DFT results

formula  symmetry  theory  calculated minimum direct band gap with spin-orbit coupling [eV]
Na2PtBr6  R-3  r2SCAN+rVV10  1.83